First-principles data

## NaCu$_5$S$_3$ [No. 63]
r2SCAN results
ρ$_{calc}$: 4.82 g/cm3
cohesive energy per atom: 3.68 eV per atom

## EuAt$_2$ [No. 164]
r²SCAN+rVV10 results
ΔE$_{hull}$: 0.0 meV per atom
ρ$_{calc}$: 6.85 g/cm3
E$_{form}$ (SOC): -1.438 eV per atom

## 1:2 ordered perovskite barium magnesium niobate, Mg$_{Ba}$ defect, Wyckoff 2d, x = 1/3, y = 2/3, z = 0.33, chemical potentials most favourable to this defect
r²SCAN with HSE06 band edges results
remark: further charges may be stable
formation energy (E$_F$ = E$_g$/2): 1.96 eV

## Hf6Ni7Ga16 [Fm-3m]
r2SCAN results
reflectivity (450 nm): 55 %
reflectivity (550 nm): 55 %
reflectivity (633 nm): 56 %
reflectivity (650 nm): 56 %

## ZrZn$_4$ [No. 225]
r2SCAN results
mean atomic volume: 15.5 Å3/atom

## SrFePuO$_5$ [No. 15]
r²SCAN+U results
ΔE$_{hull}$: 74 meV per atom
ρ$_{calc}$: 6.35 g/cm3
E$_{form}$ (SOC): -2.799 eV per atom

## Ca$_2$NpTaN$_5$ [No. 36]
r2SCAN results
electric field gradient V$_{zz}$ at Ta: 7.66 ×10²¹ V/m²
tantalum electric field gradient (EFG) asymmetry parameter: 0.59
abs(C$_Q$) for Ta: 587 MHz
frequency of the uppermost Ta NQR line: 121 MHz

## α-quartz GeO2 [P3121], vacancy of Ge next to a vacancy of O
r2SCAN results
remark: v_Ge–v_O can rearrange into a lower defect; v_Ge can rearrange into a lower defect
association energy (V$_{Ge}$ (q = 0) + V$_{O}$ (q = +1) → (V$_{Ge}$–V$_{O}$) (q = +1), > 0 is attractive): 4.01 eV
association energy (V$_{Ge}$ (q = -2) + V$_{O}$ (q = 0) → (V$_{Ge}$–V$_{O}$) (q = -2), > 0 is attractive): 3.17 eV

## Yb$_6$TeO$_{12}$ [No. 148]
r2SCAN results
electric field gradient V$_{zz}$ at Te: 3.19 ×10²¹ V/m²
tellurium electric field gradient (EFG) asymmetry parameter: 0.02

## Si$_7$C(210) surface [No. 215], top layer half a plane of Si, then 2 Si and, on the other side, top layer half a plane of Si, then Si and SiC
r2SCAN results
average surface formation energy: 1.38 J m⁻²
mean surface stress (f$_{xx}$ + f$_{yy}$)/2 (tension positive): 2.4 N/m

## Rh4Zn2AlSn [P4/mmm]
r2SCAN results
Fermi-level density of states: 0.17 per eV per atom

## BaSnS$_3$ [No. 62], Ba$_{Sn}$ defect
HSE06 results
remark: further charges may be stable
(0/-1) defect level above the top of the valence band: 0.17 eV
(0/-1) defect level below the bottom of the conduction band: 1.51 eV
(-1/-2) defect level above the top of the valence band: 0.97 eV
(-1/-2) defect level below the bottom of the conduction band: 0.71 eV